MnCu3Se2S2 (C2), for T = 300 K
functional: r2SCAN meta-GGA
cubic-to-harmonic force ratio in percent at classical thermal displacements: 29
100 × τ_4ph⁻¹/τ_total⁻¹ for heat-carrying modes: 25
coherence contribution to lattice thermal conductivity in percent: 3

Al5FeHo (P4/mmm)
functional: PBEsol+DMFT at 600 K with a fixed double counting
remark: 4f levels left out; 4f moments left out
DMFT magnetic-ion character of the band-edge states (lesser of the two edge values, 0 if there is no gap or a broad band defines it): 0.00 %
DMFT lasting moment m averaged over the Fe sites: 0.31 Bohr magnetons